Simulation summary

crystal, space group, theory, density of states effective mass for electrons [m0], effective conduction band density of states (300 K) [per cm³], ΔE to next CB (same spin) [eV], energy separation to the opposite-spin conduction band minimum [eV], hole effective mass [m0], hole density-of-states effective mass [m0]
MnP4O11, "P21/c, monoclinic", r2SCAN+U, 0.34, 5e+18, 0.13, 0.16, 25, 13